We ran r²SCAN with HSE06 band edges on In vacancy in In3AlP4 (P-43m) and found that its emission width at 300 K (electron capture at charge -1) is 0.24 eV. We ran r²SCAN+rVV10 on Pb3Se4 (C2) and found that its computed least direct gap is 0.57 eV. When CuPtNi (I4mm) is calculated with r²SCAN, the formation energy is -0.05 eV per atom. We ran MVS on MnGa4 (Im-3m) (+1% biaxial strain in the (110) plane) (remark: not the ground state) and found that its net magnetic moment is 0.17 μB per atom. When Hg3CdS3Se (R3m) is calculated with r²SCAN, the lattice constant a is 4.233 Å and the lattice constant c is 41.50 Å. When HfPbTl2Te4 (C2/c) is calculated with r²SCAN+rVV10, the energy above hull is 0.0 meV/atom, the cohesive energy is 3.70 eV/atom, the density is 8.15 g/cm³ and the formation energy with spin-orbit coupling is -0.578 eV/atom. We ran PBEsol on NbTiCN(110) (I4_1md) (t_film = 6.1 Å) and found that its work function is 3.77 eV. We ran r²SCAN with HSE06 band edges on TiSb on ZnO(0001) (remark: this method failed its lab check) and found that its electron barrier is -0.79 eV and its hole barrier is 3.29 eV. When Cs3K2PuF9 (P-3m1) is calculated with r²SCAN+U, the other spins edge below the valence band top is 0.19 eV and the other spins edge above the conduction band bottom is 0.97 eV. When CoPt(NH3)4(C2O4)2·4H2O (I222) is calculated with r²SCAN+U+rVV10, the effective density of valence states at 300 K is 1.4e+21 per cm³, the distance to the next valence band of its spin is 0.00 eV and the distance to the valence top of the other spin is 0.02 eV. When Al2MnTi3 (Cmmm) is calculated with r²SCAN, the states at the Fermi level per eV per atom of its element (Ti 3d) is 0.73, the states at the Fermi level per eV per atom of its element (Mn 3d) is 0.26 and the states at the Fermi level per eV per atom of its element (Al 3p) is 0.066. When holes in TiZr3Pb4O12 (Pm) is calculated with HSE06+SOC, the Seebeck coefficient at 300 K (doping 1e+18 per cm³) is 534 μV/K, the Seebeck coefficient at 300 K (doping 1e+19 per cm³) is 337 μV/K, the Seebeck coefficient at 300 K (doping 1e+20 per cm³) is 152 μV/K and the Seebeck coefficient at 300 K (doping 1e+21 per cm³) is 49 μV/K. When Co2PdFe2 (C2/m) is calculated with PET-OMat-S (machine-learned potential), the bulk modulus is 175 GPa. When InAu3Ca4 (Pmm2) is calculated with r²SCAN, the field gradient Vzz (In) is 9.56 ×10²¹ V/m², the field gradient's asymmetry (In) is 0.55, the quadrupole coupling size (In) is 178 MHz and the highest NQR line (In) is 29.0 MHz. When TlCeC2O6 (C2/c) is calculated with r²SCAN+U, the electron density of states mass is 16 m_e, the effective density of conduction states at 300 K is 1.6e+21 per cm³, the distance to the next conduction band of its spin is 0.00 eV, the distance to the conduction bottom of the other spin is 0.72 eV, the hole density of states mass is 31 m_e and the effective density of valence states at 300 K is 4.3e+21 per cm³. We ran r²SCAN+rVV10 on cubic BaS(100) on rhombohedral NaRhO2(10-14) and found that its work of separation is 0.766 J/m², its shortest distance across is 2.62 Å and its interface dipole is -0.827 eV. When Sc10PdAg3 (P63/mmc) is calculated with r²SCAN, the unscreened plasma energy of free electrons is 1.39 eV, the least unscreened plasma energy over polarisations is 0.88 eV, the lowest plasmon is 12.22 eV, the plasmonic quality −ε1/ε2 at 633 nm is 0.12, the sunlight absorbed by an opaque piece is 43 % and the daylight through a 10 nm film is 27 %. We ran SCAN0 on the neutral lutetium vacancy in ZrScLuO5 (Cmc2_1) (32 atoms per supercell) (remark: doubtful) and found that its computed widest gap near the Fermi level is 3.169 eV. We ran r²SCAN+SOC on holes in Nb2Mg2O7 (C2/m) and found that its highest power factor over relaxation time (300 K) is 8.7 ×10¹⁰ W/(m K² s), its highest power factor over relaxation time (600 K) is 19 ×10¹⁰ W/(m K² s) and its highest power factor over relaxation time (900 K) is 24 ×10¹⁰ W/(m K² s). When Cd3ZnMg2Se3Te3 (Cm) is calculated with PET-MAD-S 1.6 (machine-learned potential) (remark: without LO-TO splitting), the highest zone-center phonon frequency is 256 cm⁻¹. We ran r²SCAN on Al2CrO6 (P42/mnm) and found that its volume is 9.0 Å³ per atom. We ran r²SCAN+U on Ce2NCl2F (Ibam) and found that its elastic constant (C11) is 121 GPa, its elastic constant (C12) is 50.5 GPa, its elastic constant (C13) is 33.6 GPa, its elastic constant (C22) is 86.1 GPa, its elastic constant (C23) is 49.4 GPa and its elastic constant (C33) is 142 GPa. We ran r²SCAN on Al8Zr3Sc (P3m1) and found that its reflectance (450 nm) is 53 %, its reflectance (550 nm) is 55 %, its reflectance (633 nm) is 56 % and its reflectance (650 nm) is 56 %. We ran r²SCAN on MgScLa2O (P4/mmm) and found that its plasma frequency is 3.01 eV, its rms Fermi velocity is 2.91 ×10⁵ m/s, its resistivity times mean free path is 17.2 ×10⁻¹⁶ Ω m², its lowest plasma frequency is 2.88 eV, its highest plasma frequency is 3.26 eV and its resistivity times mean free path along best axis is 16.2 ×10⁻¹⁶ Ω m². When Rh3MnSr2Sb4 (P-4m2) is calculated with r²SCAN, the field gradient Vzz (Sr) is 1.18 ×10²¹ V/m², the field gradient's asymmetry (Sr) is 0.90, the quadrupole coupling size (Sr) is 8.72 MHz, the highest NQR line (Sr) is 1.35 MHz, the field gradient Vzz (Mn) is 1.40 ×10²¹ V/m² and the field gradient's asymmetry (Mn) is 0.00. We ran HSE06+SOC on Bi3SbS6 (P2_1/m) and found that its undoped conductivity over relaxation time (600 K) is 9.1e-05 ×10¹⁸ per Ω m s and its undoped conductivity over relaxation time (900 K) is 0.0067 ×10¹⁸ per Ω m s. When AgP2(10-1) (P2_1/c) (terminated by Ag over P, from the bulk band edges) is calculated with HSE06, the surface electron affinity is 3.59 eV. We ran r²SCAN on AlZn4Ni15 (P4/mmm) and found that its formation energy is -0.17 eV per atom. We ran r²SCAN+rVV10 on cubic NaCl(110) on orthorhombic YF3(010) and found that its work of separation is 0.381 J/m², its shortest distance across is 2.21 Å and its interface dipole is -0.440 eV. We ran HSE06 on RbLi2F3 (Immm) and found that its computed smallest direct gap is 9.621 eV. When CaMg14FeO16 (Pmmm) is calculated with r²SCAN+U, the computed band gap is 3.03 eV. We ran r²SCAN on Cu5S2Cl3 (P3m1) and found that its bulk modulus is 33 GPa.